{"formula": "WCo6Pt", "sg": "Amm2", "xc": "r2SCAN", "total spin moment per formula unit [μB]": 0.00}
{"formula": "Mn4RhPd3", "sg": "Pmmm", "xc": "r2SCAN", "magnetic moment [μB per formula unit]": 0.00}
{"formula": "columbite cadmium metaniobate", "xc": "HSE06", "net moment per formula unit [μB]": 0.00}
{"formula": "LiReSbBi", "sg": "I4/mmm", "xc": "PBE", "remark": "doubtful", "total magnetic moment [μB per formula unit]": 0.24}
{"formula": "strontium subnitride", "sg": "R-3m", "xc": "optB86b-vdW", "magnetic moment [μB/formula unit]": 0.00}
{"formula": "Tl2AgSn3S8", "sg": "R3m", "xc": "r2SCAN+rVV10", "magnetic moment [μB per formula unit]": 1.00}
{"formula": "Cu15Al16Si4O40", "sg": "Cm", "xc": "r2SCAN+U+rVV10", "remark": "the magnetic order is undecided", "net magnetic moment per formula unit [μB]": 1.00}
{"formula": "titanium dioxide(B)", "sg": "C2/m", "xc": "r2SCAN", "magnetic moment per formula unit [μB]": 0.00}
{"formula": "AgS2O6Cl2", "sg": "P-1", "xc": "r2SCAN+rVV10", "total magnetic moment [μB/formula unit]": 0.00}
{"formula": "CsK2CoF5", "sg": "P4/mbm", "xc": "r2SCAN", "remark": "another spin order may be lower", "net moment per formula unit [μB]": 3.01}
{"formula": "β-silver iodide", "sg": "P63mc", "xc": "r2SCAN+rVV10", "net magnetic moment per formula unit [μB]": 0.00}
{"formula": "GdFe2B2", "sg": "I4/mmm", "xc": "r2SCAN", "total magnetic moment [μB/formula unit]": 9.18}